r2SCAN+U+rVV10 predicts that Co2Sb2O5 in Pmn21 has a magnetic moment of 0.00 μB/formula unit. r²SCAN gives Sr$_{2}$CaSbBO$_{3}$ in P6$_{3}$/m, No. 176 a magnetic moment of 0.00 μB/formula unit. r2SCAN+U gives SrCu10O6 in Pnna a magnetic moment of 0.00 μB/formula unit. r²SCAN gives Sc2In2S in R-3m a magnetic moment of 0.00 μB/formula unit. r²SCAN gives Mg$_{15}$PdHf$_{8}$O$_{32}$ in P1, No. 1 a magnetic moment of 0.00 μB/formula unit. r2SCAN+rVV10 gives vanadium(V) oxide in Cc, No. 9 a magnetic moment of 0.00 μB/formula unit. r2SCAN+rVV10 gives HgBi in R-3m, No. 166 a magnetic moment of 0.00 μB/formula unit. r²SCAN gives Ni$_{3}$Ir$_{2}$Cu in Fddd, No. 70 a magnetic moment of 2.6 μB/formula unit. r²SCAN gives KPrO$_{2}$ in R-3m, No. 166 (remark: other calculations of this phase find no net moment) a magnetic moment of 2.0 μB/formula unit. r²SCAN gives YTi3Fe8 in R3m a magnetic moment of 13.51 μB/formula unit. TASK gives VSeTe in P-3m1 (remark: another spin order may be lower) a magnetic moment of 1.04 μB/formula unit. r2SCAN+rVV10 gives Ge$_{3}$Se$_{7}$ in P1, No. 1 a magnetic moment of 0.00 μB/formula unit.